Simulation summary

## rhombohedral Sn<sub>2</sub>Ge<sub>3</sub>Si<sub>3</sub> [R3m]
SevenNet-0 (machine-learned potential) results
unit cell volume (hexagonal axes): 599.9 Å³
number of formula units Z: 3
volume per atom: 25.00 Å³

## rhombohedral Mg<sub>2</sub>Ni<sub>3</sub>N [R-3m]
PBE results
unit cell volume (hexagonal axes, Z = 3): 213.7 Å³
volume per atom: 11.87 Å³

## orthorhombic NbWO<sub>5</sub> [Amm2]
CHGNet 0.3.0 (machine-learned potential) results
unit cell volume: 200.2 Å³
number of formula units Z: 2

## tetragonal AgHg<sub>2</sub>InTe<sub>4</sub> [I-42m]
vdW-DF2 results
unit cell volume: 636.4 Å³
number of formula units Z: 2

## AgAuO2 [P-3m1]
MACE-MPA-0 (machine-learned potential) results
unit cell volume (Z = 1): 55.22 Å³

## cubic LiCu<sub>3</sub> [Pm-3m]
HSE06 results
unit cell volume: 48.73 Å³
number of formula units Z: 1

## face-centered cubic Ru
HSE06 results
unit cell volume: 53.13 Å³
number of atoms in the cell: 4
volume per atom: 13.28 Å³

## monoclinic CaLu<sub>5</sub>Sc<sub>5</sub>SiO<sub>18</sub> [Pc]
r²SCAN0 results
unit cell volume (60 atoms): 748.8 Å³

## tetragonal Hf<sub>3</sub>Zn [P4/mmm]
optPBE-vdW results
unit cell volume: 81.90 Å³
number of formula units Z: 1

## rhombohedral BaSrHf2O6 [No. 160]
MACE-MPA-0 (machine-learned potential) results
remark: doubtful
unit cell volume (hexagonal axes, 30 atoms): 436.1 Å³
volume per atom: 14.54 Å³

## tetragonal Tl<sub>2</sub>NbBr<sub>2</sub>I<sub>4</sub> [I4/mmm]
PBEsol results
unit cell volume (Z = 2): 607.7 Å³

## ZrIr2Ni [P4/mmm]
r²SCAN+rVV10 results
unit cell volume (4 atoms): 58.28 Å³